DFT results

| compound | symmetry | system | functional | remark | result |
|---|---|---|---|---|---|
| Ga4CdP4S | R3m | p-type transport | r2SCAN + spin-orbit coupling | - | maximum PF/τ at 600 K with a Seebeck coefficient of at least 100 μV/K in magnitude 18 ×10¹⁰ W/(m K² s) |
| Ba3AsN | P63/mmc | p-type transport | r2SCAN + spin-orbit coupling | The undoped crystal's own electrons and holes change the coefficient by 10 μV/K or more up to 10¹⁸ per cm³ at 900 K, and the second set's often at heavier doping and lower temperature too. Those values hang on the gap, and on giving electrons and holes the same relaxation time. r2SCAN usually makes a gap too narrow. HSE06 gives these bands a gap of 1.40 eV | (PF/τ)_max (300 K) 6.9 ×10¹⁰ W/(m K² s); (PF/τ)_max (600 K) 21 ×10¹⁰ W/(m K² s); (PF/τ)_max (900 K) 34 ×10¹⁰ W/(m K² s) |